Simulation summary

Task: estimate the revPBE result for LiPbBi (space group F-43m).
Answer: conventional cell volume (Z = 4) 417.7 Å³

Task: estimate the DFT (PBEsol) result for Sr4GeSeCl2 (space group P2/m).
Answer: conventional cell volume 242.4 Å³ and number of formula units Z 1

Task: estimate the SevenNet-0 (machine-learned potential) result for A15 Zr3Sn (space group Pm-3n).
Answer: conventional cell volume (Z = 2) 180.4 Å³

Q: What does DFT (PBEsol) give for tetragonal SnCdSe2 (space group P4/mmm, tetragonal)?
A: The conventional cell volume (4 atoms) is 96.88 Å³.

Task: estimate the SCAN result for D022 VAl3.
Answer: conventional cell volume (Z = 2) 115.6 Å³

Task: estimate the DFT (PBEsol) result for monoclinic Cd3BeS2Te2 (space group Pm, monoclinic).
Answer: conventional cell volume (8 atoms) 209.6 Å³

Q: What does r2SCAN+U give for NaAg2NiCl6 (space group P1)?
A: The conventional cell volume (Z = 1) is 224.0 Å³.

Task: estimate the r2SCAN+rVV10 result for orthorhombic Cr2Te2BrCl (space group Pmm2, orthorhombic).
Answer: conventional cell volume (6 atoms) 152.6 Å³

Task: estimate the DFT (PBEsol) result for tetragonal Hf6TiMnPd4 (space group I4mm, tetragonal) (remark: not the ground state).
Answer: conventional cell volume 426.0 Å³, number of atoms in the cell 24 and volume per atom 17.75 Å³

Task: estimate the DFT (PBEsol) result for orthorhombic AgCNS (space group Pnnm, orthorhombic).
Answer: conventional cell volume 316.2 Å³ and number of formula units Z 4

Task: estimate the DFT (PBEsol) result for rhombohedral NaHgAs3O6 (space group R3, rhombohedral).
Answer: conventional cell volume (hexagonal axes, 33 atoms) 617.8 Å³

Task: estimate the r2SCAN meta-GGA result for rhombohedral Ba2Pb(AsO4)2 (space group R-3m, rhombohedral).
Answer: conventional cell volume (hexagonal axes) 601.0 Å³ and number of formula units Z 3

Task: estimate the r2SCAN meta-GGA result for cubic ZrNiBi (space group F-43m, cubic).
Answer: conventional cell volume 243.0 Å³, number of formula units Z 4 and volume per atom 20.25 Å³

Q: What does rev-vdW-DF2 give for triclinic Tl2TaNbO2Br8 (space group P1, triclinic)?
A: The conventional cell volume is 380.0 Å³ and the number of atoms in the cell is 14.

Task: estimate the DFT (PBEsol) result for tetragonal Sr2RuFeO6 (space group P4/mmm, tetragonal).
Answer: conventional cell volume (10 atoms) 115.7 Å³

Q: What does r2SCAN meta-GGA give for tetragonal ZnGa2GeP4 (space group I-42m, tetragonal)?
A: The conventional cell volume (16 atoms) is 321.3 Å³.

Q: What does r2SCAN+U give for trigonal Tl3Mg2VF9 (space group P-3m1, trigonal)?
A: The conventional cell volume is 208.9 Å³, the number of atoms in the cell is 15 and the volume per atom is 13.93 Å³.

Q: What does r2SCAN+rVV10 give for tetragonal YInBi (space group I4/mmm, tetragonal)?
A: The conventional cell volume (Z = 4) is 337.2 Å³.

Q: What does DFT (PBEsol) give for GaBSb2 (space group R3m)?
A: The conventional cell volume (hexagonal axes, 12 atoms) is 275.1 Å³.

Task: estimate the HSE06 hybrid DFT result for rhombohedral K2BeGeCl6 (space group R3, rhombohedral) (remark: doubtful: it relaxed to a cell whose proportions differ from the given one's by over 8%).
Answer: conventional cell volume (hexagonal axes) 986.5 Å³ and number of formula units Z 3

Q: What does DFT (PBEsol) give for trigonal SnCd2SSe2 (space group P3m1, trigonal)?
A: The conventional cell volume (6 atoms) is 136.1 Å³.

Q: What does r2SCAN meta-GGA give for rhombohedral TiV4Al2C3 (space group R-3m, rhombohedral)?
A: The conventional cell volume (hexagonal axes, Z = 3) is 346.2 Å³.

Q: What does rMS-RPBEl give for tetragonal WMoPt2 (space group I4/mmm, tetragonal)?
A: The conventional cell volume (8 atoms) is 120.4 Å³.

Task: estimate the MACE-MPA-0 (machine-learned potential) result for monoclinic YIn2Sc3O6 (space group C2/m, monoclinic).
Answer: conventional cell volume 395.0 Å³, number of atoms in the cell 24 and volume per atom 16.46 Å³